First-principles data

Crystal	Symmetry	System	Theory	Remark	Result
silver zinc gallium selenide AgZn2GaSe4	#6	conduction-band electrons	r²SCAN+SOC	The undoped crystal's own electrons and holes change the coefficient by 10 μV/K or more up to 10¹⁸ per cm³ at 300 K, up to 10¹⁹ at 600 K and up to 10¹⁹ at 900 K, and the second set's often at heavier doping and lower temperature too. Those values hang on the gap, and on giving electrons and holes the same relaxation time. r2SCAN usually makes a gap too narrow. HSE06 gives these bands a gap of 0.53 eV	thermopower at 900 K for a doping level of 1e+18 cm⁻³ -66 μV/K; thermopower at 900 K for a doping level of 1e+19 cm⁻³ -85 μV/K; thermopower at 900 K for a doping level of 1e+20 cm⁻³ -84 μV/K
PtRhO4	P2/m	-	r2SCAN meta-GGA	-	perceptual lightness L* 60; CIE 1976 a* coordinate 0.00; yellowness (b*) -6; metric chroma C*_ab 6
kesterite-type Cu2MgSnSe4	-	antisite Mg on the Sn sublattice (Mg_{Sn}), optimal growth conditions for forming the defect	r²SCAN with HSE06 band edges	further charges may be stable	formation energy at the VBM for charge state -1 2.29 eV; formation energy at the VBM for charge state -2 2.60 eV
Rb2PdI2Br4	#139	-	HSE06+SOC	-	σ/τ at zero doping and T = 600 K 0.0022 ×10¹⁸ per Ω m s; σ/τ at zero doping and T = 900 K 0.072 ×10¹⁸ per Ω m s
Zr2NbCN2	#139	-	r2SCAN meta-GGA	-	formation energy -1.49 eV per atom
ordered Mg0.25Hg0.75Te	#31	-	r²SCAN+rVV10	-	compression modulus 41 GPa
titanium vanadium molybdenum nitride TiVMo2N2	#38	-	SCAN+rVV10	-	near-Fermi-level density of states (DOS, window half-width ≈ 0.2 eV) 0.583 states/eV per atom
Li2BaGeTeS3	#8	-	r²SCAN+rVV10	-	energy spacing of the two uppermost valence bands 0.42 eV
orthorhombic Si2N2O	-	migration of the Co interstitial, q=+1, unpaired electrons: 2	RPA+ on r²SCAN's orbitals	this method missed its lab check	diffusion barrier along [0 0 1] 0.35 eV
CoRu4Ir	Amm2	-	r2SCAN meta-GGA	-	Co 3d orbital occupancy per atom 7.7; cobalt 3d band centre (filled states only, Fermi level at zero) -2.57 eV; Ru 4d orbital occupancy per atom 7.2; ruthenium 4d band centre (filled states only, Fermi level at zero) -3.33 eV; Ir 5d orbital occupancy per atom 7.8; iridium 5d band centre (filled states only, Fermi level at zero) -4.03 eV
MgCuF4	P21/c	-	DFT (PBEsol)	-	Debye temperature (elastic) 462.7 K
Ca2LaRuC4	C2/m	-	r2SCAN meta-GGA	-	Ca 3d PDOS at E_F (states/eV/Ca atom) 0.36; La 5d PDOS at E_F (states/eV/La atom) 0.40; La 4f PDOS at E_F (states/eV/La atom) 0.099; Ru 4d PDOS at E_F (states/eV/Ru atom) 0.30; C 2p PDOS at E_F (states/eV/C atom) 0.23
Ag2NiMnO4	P2/m	at 600 K	r²SCAN+U	-	a-axis κ_ph within one 100 nm crystallite 6.0 W/(m K); b-axis κ_ph within one 100 nm crystallite 8.6 W/(m K); intragrain lattice thermal conductivity along c for a grain size of 100 nm 6.7 W/(m K)
C6H4Br5Mo2S4	#148	-	r²SCAN+rVV10	-	electric field gradient V_zz at Mo -11.0 ×10²¹ V/m²; electric field gradient asymmetry η at the molybdenum nucleus 0.06; absolute value of the nuclear quadrupole coupling constant of molybdenum 5.86 MHz; highest NQR transition frequency for Mo 1.76 MHz
KSrHgBi intermetallic	#216	-	DFT (PBEsol)	-	lowest optical-branch frequency at the BZ center (negative for an imaginary mode) 39.55 cm-1; signed birefringence (n_ε − n_ω) 0.000
(N2H5)(N5)	#14	-	r²SCAN+rVV10 shifted to the HSE06 gap	-	refractive index n along [010] at λ = 589 nm 1.60; real part of the refractive index at 589 nm with the electric field 31° off the a axis 1.68; principal refractive index at 589 nm (axis inclined 38° to c) 1.75
Y3Ir2Pd intermetallic	#123	-	r2SCAN meta-GGA	-	Drude plasma energy ħΩ_p 4.77 eV; √⟨v_F²⟩ 6.86 ×10⁵ m/s; product of electrical resistivity ρ and carrier mean free path λ 16.3 ×10⁻¹⁶ Ω m²; ω_p,min 4.28 eV; ħω_p (max) 5.63 eV; resistivity–mean free path product along the best axis 13.6 ×10⁻¹⁶ Ω m²
Ta2CoAs	P21/m	-	r2SCAN meta-GGA	-	average Bader volume of Ta 14.5 Å3; average Bader volume of Co 13.9 Å3; average Bader volume of As 17.9 Å3
kyawthuite (BiSbO4)	#15	Cr substituting for Sb (Cr_{Sb}), optimal growth conditions for forming the defect	r²SCAN with HSE06 band edges	-	formation energy ΔE_f with the Fermi level at the center of the bandgap 1.50 eV
P63/mmc MoS2(0001) on Fm-3m NaI(100)	-	-	r²SCAN+rVV10	-	W_sep 0.229 J m⁻²; shortest interfacial contact distance 3.64 Å; interface dipole barrier 0.0527 eV
gold tantalum fluoride AuTa2F12	#2	-	r²SCAN+rVV10 shifted to the HSE06 gap	-	refractive index n (λ → ∞) 1.59; electronic dielectric constant 2.54; refractive index at 589 nm 1.61; birefringence Δn at long wavelengths 0.064; birefringence value (Δn) at λ = 589 nm 0.071; Abbe number 53
barium iridium germanide Ba3Ir4Ge4	#217	-	r2SCAN meta-GGA	-	Ba 5p orbital occupancy per atom 5.9; barium 5p band centre (filled states only, Fermi level at zero) -13.34 eV; Ir 5d orbital occupancy per atom 8.2; iridium 5d band centre (filled states only, Fermi level at zero) -2.70 eV; Ge 4s orbital occupancy per atom 1.6; germanium 4s band centre (filled states only, Fermi level at zero) -8.76 eV
monolayer phosphorene on NbC(100)	-	-	r²SCAN+rVV10	-	rigid work of separation 0.985 J m⁻²; monolayer–substrate separation 2.908 Å; work function Φ of the contact 3.720 eV; vacuum-level shift ΔE_vac upon sheet adsorption 0.523 eV
strontium lanthanum ruthenium oxide Sr2LaRuO6	#14	at T = 300 K	r2SCAN meta-GGA	-	median heat-carrier MFP 21 nm; median group velocity of heat-carrying phonons 2.7 km/s; thermal-conductivity-weighted median phonon lifetime 5.4 ps